Compound; Symmetry; Theory; Result; lab value
Rb₆Po₂S; P-3m1; DFT (r2SCAN); "D_calc 3.57 g/cc; ΔE vs. competing phases 18 meV atom⁻¹; cohesive energy 2.41 eV atom⁻¹"; -
LiAgMgTe₂; Pmc2₁; r2SCAN+rVV10; "D_calc 4.89 g/cc; cohesive energy 3.04 eV atom⁻¹"; -
CoFeVO4; Imma; r2SCAN+U; "D_calc 5.15 g/cc; ΔE vs. competing phases 9 meV atom⁻¹"; -
SrPd₂Hg; R-3m; DFT (r2SCAN); "D_calc 9.80 g/cc; cohesive energy 3.21 eV atom⁻¹; density of states at the Fermi energy 0.35 per eV per atom"; -
sodium cobalt oxide; Pna2₁; r2SCAN+U; "D_calc 3.76 g/cc; ΔE vs. competing phases 128 meV atom⁻¹"; -
Cs2TiBr6; Fm-3m; r2SCAN+rVV10; "D_calc 4.40 g/cc; ΔE vs. competing phases -82 meV atom⁻¹; cohesive energy 3.46 eV atom⁻¹"; -
LaGaAl; P-6m2; DFT (LDA); "D_calc 5.64 g/cc; density of states at the Fermi energy 0.61 per eV per atom"; -
LiBa₂Ir₃; R-3m; DFT-PBE; "D_calc 11.25 g/cc; ΔE vs. competing phases 27 meV atom⁻¹; cohesive energy 4.68 eV atom⁻¹; density of states at the Fermi energy 0.68 per eV per atom"; -
BaPt₄Se₆; C2/m; DFT (r2SCAN); "D_calc 8.48 g/cc; cohesive energy 4.41 eV atom⁻¹"; -
rankinite (tricalcium disilicate); -; DFT (r2SCAN); "D_calc 2.98 g/cc; ΔE vs. competing phases 5 meV atom⁻¹; cohesive energy 6.26 eV atom⁻¹"; density = 2.97 g/cm³ (rankinite, directly measured)
Li₈PtO₆; R-3; r2SCAN+rVV10; "D_calc 4.63 g/cc; ΔE vs. competing phases -7 meV atom⁻¹; cohesive energy 4.23 eV atom⁻¹"; -
NaEuOs₄P₄; Cmmm; DFT (r2SCAN); "D_calc 10.59 g/cc; cohesive energy 5.53 eV atom⁻¹; density of states at the Fermi energy 0.42 per eV per atom"; -